tetragonal CoFe3Rh8O16 in No. 115, gap: HSE06, wavelength: 496, thickness: 200; r²SCAN+U with independent particles and HSE06's gap, where absorption reaches 1 per μm (remark: by direct transitions alone, 0.08 eV above the indirect gap); threshold energy hν for an absorption coefficient of 1 per micron: 2.07 eV